{"formula": "AsF2K5S4", "sg": "#38", "xc": "r2SCAN+rVV10", "unit-cell volume [Å³]": 653.5, "number of formula units Z": 2}
{"formula": "FeGe2ScTa", "sg": "#12", "xc": "HSE06", "unit-cell volume (20 atoms) [Å³]": 311.7, "volume per atom [Å³]": 15.58}
{"formula": "Cl6GaI", "sg": "#4", "xc": "r2SCAN+rVV10", "unit-cell volume (16 atoms) [Å³]": 454.7}
{"formula": "Zr2VS4Se2", "sg": "P3m1", "xc": "rev-vdW-DF2", "unit-cell volume [Å³]": 199.0, "number of atoms in the cell": 9}
{"formula": "RbSe6Sn2Tl", "sg": "#1", "xc": "r2SCAN+rVV10", "unit-cell volume (Z = 1) [Å³]": 315.7}
{"formula": "ZnAl2Se3", "sg": "P3m1", "xc": "HSE06+D3", "unit-cell volume [Å³]": 138.5, "number of formula units Z": 1, "volume per atom [Å³]": 23.09}
{"formula": "Be4MgSSe4", "sg": "#160", "xc": "TPSS", "unit-cell volume (hexagonal axes, Z = 3) [Å³]": 553.9}
{"formula": "Al2Cu3Ni", "sg": "#65", "xc": "SevenNet-0 (machine-learned potential)", "unit-cell volume (12 atoms) [Å³]": 149.6}